Simulation summary

When WBeB [P-62m, No. 189] is calculated with r2SCAN, the unit cell volume is 85.23 Å³ and the number of atoms in the cell is 9.
When CsCaScTe3 [Cmcm] is calculated with PBE, the unit cell volume is 960.2 Å³, the number of atoms in the cell is 24 and the volume per atom is 40.01 Å³.
When SrAg4In2Al [R-3m, No. 166] is calculated with r2SCAN, the unit cell volume (hexagonal axes, 24 atoms) is 535.7 Å³.
When Tl3Br2I [P-6m2, No. 187] is calculated with PBEsol, the unit cell volume is 219.8 Å³, the number of formula units Z is 1 and the volume per atom is 36.63 Å³.
When vanadium(III) oxyfluoride [R-3m, No. 166] is calculated with LDA, the unit cell volume (hexagonal axes, Z = 6) is 164.3 Å³ and the volume per atom is 9.128 Å³.
We ran CAM-B3LYP on MgCd5S3Se3 [P3m1] and found that its unit cell volume (12 atoms) is 321.4 Å³.
We ran LDA on Mo3WS8 [Imm2, No. 44] and found that its unit cell volume (24 atoms) is 405.4 Å³ and its volume per atom is 16.89 Å³.
When SnSi2Ge3 [Imm2, No. 44] is calculated with SevenNet-0 (machine-learned potential), the unit cell volume is 288.9 Å³ and the number of atoms in the cell is 12.